Ba2BiFeS5 in Pnma, at 600 K by r²SCAN+rVV10 → frequency below which heat is carried (50%) 29 cm-1, frequency below which heat is carried (90%) 73 cm-1
Y<sub>3</sub>NbO<sub>7</sub> in C222<sub>1</sub>, orthorhombic, temperature: 300 K by r2SCAN → frequency below which heat is carried (50%) 60 cm-1, frequency below which heat is carried (90%) 243 cm-1
CaMg<sub>2</sub>Al<sub>2</sub>N<sub>4</sub> in Cm, monoclinic, temperature: 300 K by r2SCAN → frequency below which heat is carried (50%) 107 cm-1, frequency below which heat is carried (90%) 335 cm-1
BaSrCa2Te4 in P2/m, at 300 K by r²SCAN+rVV10 → frequency below which heat is carried (50%) 44 cm-1, frequency below which heat is carried (90%) 89 cm-1
anatase hafnia, temperature: 600 K by r2SCAN → frequency below which heat is carried (50%) 75 cm-1, frequency below which heat is carried (90%) 296 cm-1
orthorhombic Sm<sub>2</sub>TiO<sub>5</sub>, temperature: 300 K by r2SCAN → frequency below which heat is carried (50%) 49 cm-1, frequency below which heat is carried (90%) 143 cm-1
defect chalcopyrite CdGa2Te4 in I-4, at 300 K by r²SCAN+rVV10 → frequency below which heat is carried (50%) 28 cm-1, frequency below which heat is carried (90%) 57 cm-1
Tl<sub>2</sub>PbZrS<sub>4</sub> in C2/c, monoclinic, temperature: 300 K by r²SCAN+rVV10 → frequency below which heat is carried (50%) 24 cm-1, frequency below which heat is carried (90%) 101 cm-1